Simulation summary

With r²SCAN, we obtain for MoScO4 in Pbcn an elastic shear modulus of 84 GPa and an E of 219 GPa. With r²SCAN, we obtain for GaReSi in Fdd2 an elastic shear modulus of 122 GPa and an E of 309 GPa. With r²SCAN, we obtain for Sr4AlGe3 in Pmm2 an elastic shear modulus of 29.9 GPa, an E of 71.8 GPa, a Poisson ratio of 0.20, a ρ_calc of 4.14 g/cm3, a bulk modulus under hydrostatic loading of 39.8 GPa and a universal anisotropy index (5G_V/G_R + K_V/K_R − 6) of 0.14. Calculations on Al2Mg2Se4S in P-3m1 with r²SCAN yield an elastic shear modulus of 18 GPa and an E of 44 GPa. With r²SCAN, we obtain for Ti3NbS6 in R-3 an elastic shear modulus of 54.1 GPa, an E of 133 GPa, a Poisson ratio of 0.22, a ρ_calc of 3.93 g/cm3, a bulk modulus under hydrostatic loading of 79.1 GPa and a universal anisotropy index (5G_V/G_R + K_V/K_R − 6) of 0.70. With r²SCAN+U, we obtain for CuMn2(PO4)3 in P-1 an elastic shear modulus of 47.3 GPa, an E of 119 GPa, a Poisson ratio of 0.26, a ρ_calc of 3.66 g/cm3, a bulk modulus under hydrostatic loading of 76.9 GPa and a universal anisotropy index (5G_V/G_R + K_V/K_R − 6) of 1.0. Calculations on Zr4C2PS in P-6m2 with r²SCAN yield an elastic shear modulus of 124 GPa, an E of 302 GPa, a Poisson ratio of 0.21, a ρ_calc of 5.99 g/cm3, a bulk modulus under hydrostatic loading of 176 GPa and a universal anisotropy index (5G_V/G_R + K_V/K_R − 6) of 0.08. Calculations on MgAlON in Pca21 with r²SCAN yield an elastic shear modulus of 84 GPa and an E of 214 GPa. With r²SCAN, we obtain for CdSrO2 in Fd-3m an elastic shear modulus of 43 GPa and an E of 114 GPa. With r²SCAN, we obtain for Be2RhB in Pnma an elastic shear modulus of 107 GPa and an E of 275 GPa. With r²SCAN, we obtain for Sr3HoRhO6 in R-3c an elastic shear modulus of 66 GPa and an E of 168 GPa. Calculations on NaNbS2 in P63/mmc with r²SCAN yield an elastic shear modulus of 55 GPa and an E of 134 GPa. With r²SCAN, we obtain for Cs2SnTe5 in I4/mcm an elastic shear modulus of 8 GPa and an E of 21 GPa. Calculations on BaZn2Al2 in I4/mmm with r²SCAN yield an elastic shear modulus of 30.2 GPa, an E of 75.8 GPa, a Poisson ratio of 0.26, a ρ_calc of 4.69 g/cm3, a bulk modulus under hydrostatic loading of 51.8 GPa and a universal anisotropy index (5G_V/G_R + K_V/K_R − 6) of 0.27. With r²SCAN, we obtain for Zr2Co5GaB2 in P4/mbm an elastic shear modulus of 105 GPa, an E of 267 GPa, a Poisson ratio of 0.27, a ρ_calc of 8.22 g/cm3, a bulk modulus under hydrostatic loading of 192 GPa and a universal anisotropy index (5G_V/G_R + K_V/K_R − 6) of 0.36. Calculations on La4CoNi in Pmc21 with r²SCAN yield an elastic shear modulus of 15 GPa and an E of 40 GPa.